Computed values

According to r²SCAN, Ac2PaPuN6 in P21/c, #14 has a splitting between the top valence band and the next same-spin band of 0.04 eV. At the r2SCAN+U level, FeSeO4 in Pnma shows a splitting between the top valence band and the next same-spin band of 0.00 eV. According to r2SCAN+U, ZnCo2F6 in P-31m, #162 has a splitting between the top valence band and the next same-spin band of 0.00 eV. At the r²SCAN level, Mg2In3VS8 in R-3m, #166 shows a splitting between the top valence band and the next same-spin band of 0.15 eV. At the r2SCAN+rVV10 level, C14H14CoO7 in C2/c shows a splitting between the top valence band and the next same-spin band of 0.18 eV. At the r²SCAN level, CsAmW2O8 in C2/c shows a splitting between the top valence band and the next same-spin band of 0.00 eV and an energy spacing ΔE between the α- and β-spin valence-band tops of 1.82 eV. At the r2SCAN+rVV10 level, BiMnSe2I in C2/m shows a splitting between the top valence band and the next same-spin band of 0.05 eV. At the r2SCAN+rVV10 level, (NH4)2CuF4·2H2O in C2/c, #15 shows a splitting between the top valence band and the next same-spin band of 0.00 eV. At the r²SCAN level, Ce3ZnAlS7 in P63, #173 shows a splitting between the top valence band and the next same-spin band of 0.00 eV and an energy spacing ΔE between the α- and β-spin valence-band tops of 1.27 eV. At the r²SCAN level, Rb2PuO4 in I4/mmm shows a splitting between the top valence band and the next same-spin band of 0.81 eV. At the r2SCAN+rVV10 level, PbGd2I2 in P-3m1 shows a splitting between the top valence band and the next same-spin band of 0.00 eV. At the r2SCAN+rVV10 level, KLiRuBr6 in P312 shows a splitting between the top valence band and the next same-spin band of 0.43 eV. According to r2SCAN+U, SrCaMn2O6 in I-42m has a splitting between the top valence band and the next same-spin band of 0.00 eV. At the r²SCAN level, Gd2O2(SeO4) in I-42m, #121 shows a splitting between the top valence band and the next same-spin band of 0.06 eV. At the r2SCAN+U level, CaMn3(CO3)4 in R32 shows a splitting between the top valence band and the next same-spin band of 0.01 eV. At the r2SCAN+rVV10 level, Cs2Ac2PaS6 in C2/m, #12 shows a splitting between the top valence band and the next same-spin band of 2.23 eV and an energy spacing ΔE between the α- and β-spin valence-band tops of 2.27 eV.